DFT results

Within r²SCAN+rVV10, arsenic monosulfide (AsS) [P63mc] (remark: doubtful: it includes the strain energy of another functional's geometry) is found to have an energy difference ΔE with respect to the C2/c phase of 605.9 meV atom⁻¹.